First-principles data

[vdW-DF-cx] Mg₃Y (space group I4/mmm): average volume per atom = 24.6 Å3/atom
[DFT-PBEsol] Ca₄SiGeO₈ (space group F222): average volume per atom = 13.4 Å3/atom